Formula  Space group  System  Functional  Result
CsHg2InI4  P1, #1  -  r2SCAN+rVV10  average Bader volume of Cs 40.8 Å^3; average Bader volume of Hg 43.5 Å^3; average Bader volume of In 21.2 Å^3; average Bader volume of I 48.5 Å^3
Pd3Pt2In  P21/m  -  r2SCAN meta-GGA  palladium 4d density of states at the Fermi energy per eV per palladium atom 0.73; platinum 5d density of states at the Fermi energy per eV per platinum atom 0.94; indium 5s density of states at the Fermi energy per eV per indium atom 0.096; indium 5p density of states at the Fermi energy per eV per indium atom 0.16
HgAlTeI  P3m1, #156  -  r2SCAN+rVV10  principal EFG component V_zz at the Al site -1.58 ×10²¹ V/m²; EFG asymmetry parameter η at the Al site 0.00; magnitude of the Al quadrupole coupling constant 5.59 MHz; highest Al NQR frequency 1.68 MHz; principal EFG component V_zz at the Te site -17.9 ×10²¹ V/m²; EFG asymmetry parameter η at the Te site 0.00
Na2LaPaSe4  P2/m, #10  -  r2SCAN+rVV10  volume 27.0 Å^3/atom
tin sesquioxide  R-3, #148  wavelength: 589  HSE06 hybrid DFT  index of refraction at λ = 589 nm (HSE06) 1.97; Δn at 589 nm (HSE06 bands) 0.045
wurtzite-derived Zn3MoN4  -  -  strained cells' stresses (r2SCAN)  longitudinal (P-wave) modulus fed into AMSET 246 GPa
P-3m1 SrMg2N2(0001) on Fd-3m Ag2MoO4(111)  -  -  r2SCAN+rVV10  ideal work of separation (W_sep) 1.89 J/m^2; shortest interatomic distance across the interface 2.00 Å; interfacial dipole -0.18 eV
WMoSe3S  P-6m2  at 300 K  r2SCAN+rVV10  size of cubic forces relative to harmonic forces in per cent for classical thermal motion 12; four-phonon percentage of the total scattering rate of heat-carrying phonons 2; Wigner coherence term as a percentage of total κ_L 0.00